First-principles data

[r2SCAN] ThRhP (space group P6₃/mmc): plasma energy = 2.55 eV, RMS Fermi velocity = 3.99 ×10⁵ m/s, ρ_0λ product = 32.9 ×10⁻¹⁶ Ω m², ħω_p,min = 1.77 eV, largest intraband plasma frequency = 2.86 eV, ρλ product along the best axis = 27.6 ×10⁻¹⁶ Ω m²
[r2SCAN] Pd₇InP₂ (space group I4/mmm): plasma energy = 4.45 eV, RMS Fermi velocity = 5.44 ×10⁵ m/s, ρ_0λ product = 16.0 ×10⁻¹⁶ Ω m², ħω_p,min = 4.35 eV, largest intraband plasma frequency = 4.50 eV, ρλ product along the best axis = 14.9 ×10⁻¹⁶ Ω m²
[r2SCAN] AgAu₆Zn₅ (space group Cmmm): plasma energy = 8.34 eV, RMS Fermi velocity = 13.4 ×10⁵ m/s, ρ_0λ product = 9.73 ×10⁻¹⁶ Ω m², ħω_p,min = 7.92 eV, largest intraband plasma frequency = 8.57 eV, ρλ product along the best axis = 9.27 ×10⁻¹⁶ Ω m²
[r²SCAN+rVV10] Ba₄GaI₂Br (space group P2/m): plasma energy = 1.76 eV, RMS Fermi velocity = 3.59 ×10⁵ m/s, ρ_0λ product = 61.5 ×10⁻¹⁶ Ω m², ħω_p,min = 1.66 eV, largest intraband plasma frequency = 1.90 eV, ρλ product along the best axis = 55.0 ×10⁻¹⁶ Ω m²
[r2SCAN] MnPd₆Pt₂ (space group C2/m): plasma energy = 3.79 eV, RMS Fermi velocity = 2.45 ×10⁵ m/s, ρ_0λ product = 10.3 ×10⁻¹⁶ Ω m², ħω_p,min = 3.46 eV, largest intraband plasma frequency = 4.25 eV, ρλ product along the best axis = 8.31 ×10⁻¹⁶ Ω m²
[r2SCAN] Na₃Hg₂F₈ (space group C2/m): plasma energy = 0.97 eV, RMS Fermi velocity = 1.11 ×10⁵ m/s, ρ_0λ product = 61.8 ×10⁻¹⁶ Ω m², ħω_p,min = 0.30 eV, largest intraband plasma frequency = 1.39 eV, ρλ product along the best axis = 31.5 ×10⁻¹⁶ Ω m²
[r2SCAN] Au₅SnGe (space group P4/mmm): plasma energy = 6.03 eV, RMS Fermi velocity = 9.18 ×10⁵ m/s, ρ_0λ product = 13.1 ×10⁻¹⁶ Ω m², ħω_p,min = 5.10 eV, largest intraband plasma frequency = 6.45 eV, ρλ product along the best axis = 11.8 ×10⁻¹⁶ Ω m²
[r2SCAN] Mg2Pd3Sn (space group R-3m): plasma energy = 4.20 eV, RMS Fermi velocity = 8.00 ×10⁵ m/s, ρ_0λ product = 23.8 ×10⁻¹⁶ Ω m², ħω_p,min = 3.12 eV, largest intraband plasma frequency = 5.78 eV, ρλ product along the best axis = 13.5 ×10⁻¹⁶ Ω m²
[r2SCAN] Ba2Pd6AlB (space group R-3m): plasma energy = 3.27 eV, RMS Fermi velocity = 4.38 ×10⁵ m/s, ρ_0λ product = 21.7 ×10⁻¹⁶ Ω m², ħω_p,min = 2.57 eV, largest intraband plasma frequency = 3.57 eV, ρλ product along the best axis = 18.9 ×10⁻¹⁶ Ω m²
[r2SCAN] BaCaGe₃ (space group Cmcm): plasma energy = 3.16 eV, RMS Fermi velocity = 5.18 ×10⁵ m/s, ρ_0λ product = 27.5 ×10⁻¹⁶ Ω m², ħω_p,min = 1.88 eV, largest intraband plasma frequency = 4.22 eV, ρλ product along the best axis = 17.2 ×10⁻¹⁶ Ω m²
[r2SCAN] YPdAg₂ (space group Cmcm): plasma energy = 4.26 eV, RMS Fermi velocity = 6.12 ×10⁵ m/s, ρ_0λ product = 17.4 ×10⁻¹⁶ Ω m², ħω_p,min = 3.01 eV, largest intraband plasma frequency = 5.36 eV, ρλ product along the best axis = 11.7 ×10⁻¹⁶ Ω m²
[r2SCAN] Y₃Ru₂Ge₂ (space group Pbcm): plasma energy = 1.89 eV, RMS Fermi velocity = 2.70 ×10⁵ m/s, ρ_0λ product = 41.8 ×10⁻¹⁶ Ω m², ħω_p,min = 1.13 eV, largest intraband plasma frequency = 2.70 eV, ρλ product along the best axis = 22.9 ×10⁻¹⁶ Ω m²
[r2SCAN] RhInGe (space group P6̄2m): plasma energy = 4.00 eV, RMS Fermi velocity = 5.23 ×10⁵ m/s, ρ_0λ product = 16.9 ×10⁻¹⁶ Ω m², ħω_p,min = 3.84 eV, largest intraband plasma frequency = 4.30 eV, ρλ product along the best axis = 13.0 ×10⁻¹⁶ Ω m²
[r2SCAN] Au₅Al₂Bi (space group Immm): plasma energy = 6.23 eV, RMS Fermi velocity = 9.56 ×10⁵ m/s, ρ_0λ product = 12.8 ×10⁻¹⁶ Ω m², ħω_p,min = 4.56 eV, largest intraband plasma frequency = 7.14 eV, ρλ product along the best axis = 9.73 ×10⁻¹⁶ Ω m²
[r2SCAN] Zr₂V₄Al₃N₃ (space group C2/c): plasma energy = 1.61 eV, RMS Fermi velocity = 1.56 ×10⁵ m/s, ρ_0λ product = 33.2 ×10⁻¹⁶ Ω m², ħω_p,min = 1.12 eV, largest intraband plasma frequency = 1.86 eV, ρλ product along the best axis = 24.8 ×10⁻¹⁶ Ω m²
[r2SCAN] Ta₃Nb₄Pd (space group Pmmm): plasma energy = 5.16 eV, RMS Fermi velocity = 4.50 ×10⁵ m/s, ρ_0λ product = 9.01 ×10⁻¹⁶ Ω m², ħω_p,min = 4.52 eV, largest intraband plasma frequency = 5.90 eV, ρλ product along the best axis = 6.94 ×10⁻¹⁶ Ω m²